Simulation summary

NiAu3 [P4/mmm] / PBEsol / unit cell volume 61.29 Å³ / number of formula units Z 1 / volume per atom 15.32 Å³
orthorhombic Pd6In3Ti2Ga [Cmmm] / SevenNet-l3i5 (machine-learned potential) / unit cell volume 405.3 Å³ / number of atoms in the cell 24
monoclinic Y2O3 [C2/m] / PET-OMat-S (machine-learned potential) / unit cell volume 137.5 Å³ / number of atoms in the cell 10
monoclinic LuAlSi2O7 [C2/c] / PBEsol / unit cell volume (44 atoms) 496.9 Å³ / volume per atom 11.29 Å³
hexagonal SrPtAs [P-6m2] / r²SCAN / unit cell volume 70.88 Å³ / number of atoms in the cell 3
tetragonal Ga2BiP [I-42d] / r²SCAN / unit cell volume 405.1 Å³ / number of atoms in the cell 16 / volume per atom 25.32 Å³
tetragonal BiOI / PBE+D3(BJ) / unit cell volume 145.7 Å³ / number of formula units Z 2
tetragonal V2Co [I4/mcm] / vdW-DF-cx / unit cell volume 148.0 Å³ / number of formula units Z 4
orthorhombic Tl2UO4 [Cmce] / r2SCAN+rVV10 / unit cell volume 521.4 Å³ / number of formula units Z 4
CoSbS [Pca21] / HSE06 / unit cell volume (Z = 4) 197.3 Å³
Ca3Al2As4 [C2/c] / PBEsol / unit cell volume (Z = 4) 850.1 Å³
tetragonal Sr4MgS5 [I4/mmm] / HSE06 / unit cell volume 516.2 Å³ / number of atoms in the cell 20
Mn3Sn [P63/mmc] / r²SCAN (remark: doubtful) / unit cell volume 132.0 Å³ / number of formula units Z 2
orthorhombic Ta2O5 [Pmm2] / CHGNet 0.3.0 (machine-learned potential) (remark: doubtful) / unit cell volume 179.9 Å³ / number of atoms in the cell 14 / volume per atom 12.85 Å³
rhombohedral Li2Ga3SbO8 [R-3m] / r²SCAN / unit cell volume (hexagonal axes, Z = 3) 442.3 Å³
monoclinic Cs5U2F12 [C2/m] / r2SCAN+U / unit cell volume 847.0 Å³ / number of atoms in the cell 38 / volume per atom 22.29 Å³
rhombohedral RbScS2 [R-3m] / LDA / unit cell volume (hexagonal axes, 12 atoms) 271.6 Å³
monoclinic Hf4Ir3Au [Pm] / r²SCAN / unit cell volume (8 atoms) 146.7 Å³
rhombohedral LiInO2 [R-3m] / PBE / unit cell volume (hexagonal axes, 12 atoms) 135.7 Å³
tetragonal CaZn2Sn2 [I4/mmm] / PBEsol / unit cell volume (Z = 2) 228.3 Å³
tetragonal ZrIn [P4/nmm] / MACE-MPA-0 (machine-learned potential) / unit cell volume 92.71 Å³ / number of formula units Z 2
tetragonal Zr2TiSn [P4/mmm] / OFR2 / unit cell volume (Z = 1) 81.56 Å³
tetragonal Li2SnF6 [P42/mnm] / LDA / unit cell volume (18 atoms) 193.4 Å³ / volume per atom 10.74 Å³
orthorhombic NaAuS [Fddd] / PBE / unit cell volume (Z = 16) 1131 Å³ / volume per atom 23.57 Å³